r2SCAN+rVV10 gives cubic N8 Ti7 V1 [Fm-3m] a bulk elastic modulus of 295 GPa. r2SCAN+U+rVV10 predicts that rhombohedral Br3 Mo1 [R-3c] has a net spin moment of 0.75 Bohr magnetons per atom.